DFT results

- monoclinic Zr2Nb2Fe4AsP3 (Pm, #6): PBEsol conventional cell volume 159.1 Å³, number of atoms in the cell 12, volume per atom 13.26 Å³
- tetragonal CeTiO4 (I41/amd, #141): r2SCAN+rVV10 conventional cell volume 334.6 Å³, number of formula units Z 4
- rhombohedral GaS (R-3m, #166): r2SCAN+D3(BJ) conventional cell volume (hexagonal axes) 259.0 Å³, number of formula units Z 6
- triclinic Rb3MnRh2Sn4O14 (P-1, #2): r2SCAN conventional cell volume 397.7 Å³, number of formula units Z 1
- tetragonal BaAg2SiSe4 (I-42m, #121): PBEsol conventional cell volume 403.6 Å³, number of atoms in the cell 16
- rhombohedral Co5Al2 (R-3m, #166): SevenNet-0 (machine-learned potential) conventional cell volume (hexagonal axes) 239.8 Å³, number of atoms in the cell 21
- cubic Cd3BeTe4 (P-43m, #215): r2SCAN conventional cell volume 253.5 Å³, number of atoms in the cell 8
- RuRhCo3 (Cm): PET-OMat-S (machine-learned potential) conventional cell volume 119.7 Å³, number of atoms in the cell 10, volume per atom 11.97 Å³